Computed values

With PBEsol+DMFT at 600 K with a fixed double counting, we obtain for Ti<sub>6</sub>Al<sub>2</sub>N (titanium aluminum nitride) (#139) a DMFT magnetic-ion character of the band-edge states (lesser of the two edge values, 0 if there is no gap or a broad band defines it) of 0.00 % and an electronic heat capacity coefficient by DMFT of 32.85 mJ/(mol K²).

Calculations on CaCo<sub>2</sub>P<sub>2</sub> (calcium cobalt phosphide) (#139) (double counting: fixed, bands: pbesol, kelvin: 600) with PBEsol+DMFT at 600 K with a fixed double counting yield a DMFT magnetic-ion character of the band-edge states (lesser of the two edge values, 0 if there is no gap or a broad band defines it) of 0.00 % and an electronic heat capacity coefficient by DMFT of 25.5 mJ/(mol K²).

With PBEsol+DMFT at 600 K with a fixed double counting, we obtain for BaMgCo<sub>4</sub>P<sub>4</sub> (barium magnesium cobalt phosphide) (#123) (double counting: fixed, bands: pbesol, kelvin: 600) a DMFT magnetic-ion character of the band-edge states (lesser of the two edge values, 0 if there is no gap or a broad band defines it) of 0.00 % and an electronic heat capacity coefficient by DMFT of 29 mJ/(mol K²).

With PBEsol+DMFT at 600 K with a fixed double counting, we obtain for MgVCr<sub>2</sub>C<sub>2</sub> (magnesium vanadium chromium carbide) (#194) (double counting: fixed, bands: pbesol, kelvin: 600) a DMFT magnetic-ion character of the band-edge states (lesser of the two edge values, 0 if there is no gap or a broad band defines it) of 0.00 % and an electronic heat capacity coefficient by DMFT of 19.2 mJ/(mol K²).

With PBEsol+DMFT at 600 K with a fixed double counting, we obtain for Ti3Ni3Zn2Ga (Amm2) a DMFT magnetic-ion character of the band-edge states (lesser of the two edge values, 0 if there is no gap or a broad band defines it) of 0.00 % and an electronic heat capacity coefficient by DMFT of 14.76 mJ/(mol K²).

With PBEsol+DMFT at 600 K with a fixed double counting, we obtain for NiAs-type TiSb (#194) a DMFT magnetic-ion character of the band-edge states (lesser of the two edge values, 0 if there is no gap or a broad band defines it) of 0.00 % and an electronic heat capacity coefficient by DMFT of 6.76 mJ/(mol K²).

Calculations on YMgCo<sub>2</sub>Ni<sub>2</sub> intermetallic (#44) with PBEsol+DMFT at 600 K with a fixed double counting yield a DMFT magnetic-ion character of the band-edge states (lesser of the two edge values, 0 if there is no gap or a broad band defines it) of 0.00 % and an electronic heat capacity coefficient by DMFT of 40.2 mJ/(mol K²).

With r2SCAN+DMFT at 600 K with a fixed double counting, we obtain for La<sub>3</sub>Mg<sub>3</sub>Ni<sub>2</sub> intermetallic (#12) a DMFT magnetic-ion character of the band-edge states (lesser of the two edge values, 0 if there is no gap or a broad band defines it) of 0.00 % and an electronic heat capacity coefficient by DMFT of 14.00 mJ/(mol K²).

Calculations on Y<sub>12</sub>Co<sub>6</sub>Ga intermetallic (#204) with PBEsol+DMFT at 600 K with a fixed double counting yield a DMFT magnetic-ion character of the band-edge states (lesser of the two edge values, 0 if there is no gap or a broad band defines it) of 0.00 % and an electronic heat capacity coefficient by DMFT of 42.2 mJ/(mol K²).

With PBEsol+DMFT at 600 K with a fixed double counting, we obtain for NaMnC (sodium manganese carbide) (#129) (double counting: fixed, bands: pbesol, kelvin: 600) a DMFT magnetic-ion character of the band-edge states (lesser of the two edge values, 0 if there is no gap or a broad band defines it) of 0.00 % and an electronic heat capacity coefficient by DMFT of 29.1 mJ/(mol K²).

With PBEsol+DMFT at 600 K with a fixed double counting, we obtain for Fe<sub>2</sub>B<sub>7</sub> (iron boride) (#55) a DMFT magnetic-ion character of the band-edge states (lesser of the two edge values, 0 if there is no gap or a broad band defines it) of 0.00 % and an electronic heat capacity coefficient by DMFT of 18.9 mJ/(mol K²).

Calculations on TaFeB (tantalum iron boride) (#189) (double counting: fixed, bands: r2scan, kelvin: 600) with r2SCAN+DMFT at 600 K with a fixed double counting yield a DMFT magnetic-ion character of the band-edge states (lesser of the two edge values, 0 if there is no gap or a broad band defines it) of 0.00 % and an electronic heat capacity coefficient by DMFT of 5.7 mJ/(mol K²).